Calculated properties

We ran r2SCAN+rVV10 shifted to the HSE06 gap on C<sub>5</sub>H<sub>7</sub>NO in P2<sub>1</sub>/c and found that its refractive index at 589 nm at 23° to the c axis is 1.54, its real part of the refractive index for E ∥ b at 589 nm is 1.92 and its real part of the refractive index at 589 nm with the electric field 35° off the a axis is 1.92. We ran r2SCAN+rVV10 shifted to the HSE06 gap on Tl2HgPuS4 in P2/m and found that its real part of the refractive index at 589 nm with the electric field 16° off the a axis is 3.12, its real part of the refractive index for E ∥ b at 589 nm is 3.40 and its refractive index at 589 nm at 35° to the c axis is 3.62. When NaAgMnBr<sub>6</sub> in P312 is calculated with r2SCAN+U+rVV10 shifted to the HSE06 gap, the ordinary-ray index of refraction at a wavelength of 589 nm is 2.17 and the refractive index along the c axis at 589 nm is 2.01. We ran r2SCAN+rVV10 shifted to the HSE06 gap on C<sub>14</sub>H<sub>12</sub>CoN<sub>4</sub>O<sub>5</sub> in C2/m and found that its refractive index at 589 nm at 22° to the c axis is 1.58, its real part of the refractive index for E ∥ b at 589 nm is 1.91 and its real part of the refractive index at 589 nm with the electric field 29° off the a axis is 2.33. We ran r2SCAN shifted to the HSE06 gap on PrYCu<sub>2</sub>O<sub>2</sub>S<sub>2</sub> in P4mm and found that its ordinary-ray index of refraction at a wavelength of 589 nm is 2.68 and its refractive index along the c axis at 589 nm is 2.52. We ran r2SCAN+rVV10 shifted to the HSE06 gap on C<sub>12</sub>H<sub>16</sub>N<sub>3</sub>O<sub>2</sub> in C2/c and found that its refractive index at 589 nm at 37° to the c axis is 1.55, its real part of the refractive index for E ∥ b at 589 nm is 1.83 and its real part of the refractive index at 589 nm with the electric field 53° off the a axis is 2.06. We ran r2SCAN shifted to the HSE06 gap on BiScF<sub>6</sub> in R-3 and found that its ordinary-ray index of refraction at a wavelength of 589 nm is 1.56 and its refractive index along the c axis at 589 nm is 1.57. We ran r2SCAN shifted to the HSE06 gap on Cs<sub>2</sub>CmF<sub>6</sub> in P-3m1 and found that its ordinary-ray index of refraction at a wavelength of 589 nm is 1.59 and its refractive index along the c axis at 589 nm is 1.56.